DFT results

r2SCAN+rVV10 gives orthorhombic Dy₅CoBi₂ (No. 62) (remark: 4f moments left out; the magnetic order is undecided) a magnetic moment of 0.02 μB per atom.

r2SCAN+U gives CoPO4·H2O (C2/c) a magnetic moment of 0.00 μB per atom.

r²SCAN predicts that monoclinic Tm₂CuB₄O₁₀ (No. 14) has a rms displacement along one axis at 0 K (Tm) of 0.029 Å, a rms displacement along one axis at 0 K (Cu) of 0.039 Å, a rms displacement along one axis at 0 K (B) of 0.048 Å and a rms displacement along one axis at 0 K (O) of 0.049 Å.

rVV10 gives Mg4ZnSn (P4/mmm) a lowest optical phonon at the zone centre (negative if imaginary) of 74.80 cm⁻¹.

r2SCAN+rVV10 predicts that orthorhombic ZnBeTe₂ (No. 31) has a highest mode slope of 10.7 cm-1/GPa, a highest mode Gruneisen parameter of 1.23, a least Gruneisen parameter of modes from 50 cm-1 of -0.9 and a bulk modulus of 56 GPa.

r²SCAN gives tetragonal LaGd(PO₄)₂ (No. 119) a field gradient Vzz (La) of -7.24 ×10²¹ V/m², a field gradient's asymmetry (La) of 0.00, a quadrupole coupling size (La) of 36.1 MHz, a highest NQR line (La) of 7.73 MHz, a field gradient Vzz (Gd) of -11.1 ×10²¹ V/m² and a field gradient's asymmetry (Gd) of 0.00.

r2SCAN+rVV10 gives amorphous Ge26Se40Te34 (remark: a learned potential made the glass; its conductivities tend to be high) a Cahill-Pohl minimum thermal conductivity at 300 K of 0.25 W/(m K), a Cahill-Pohl minimum thermal conductivity at high temperature of 0.25 W/(m K), a longitudinal speed of sound of 2.19 km/s and a transverse speed of sound of 1.19 km/s.

r²SCAN predicts that rhombohedral YSc₃Fe₈ (No. 160) has an electrons per atom (filled shells, Y 4d) of 2.5, a band centre from the Fermi level (filled shells, Y 4d) of -1.81 eV, an electrons per atom (filled shells, Sc 3d) of 2.0, a band centre from the Fermi level (filled shells, Sc 3d) of -1.37 eV, an electrons per atom (filled shells, Fe 3d) of 6.8 and a band centre from the Fermi level (filled shells, Fe 3d) of -1.97 eV.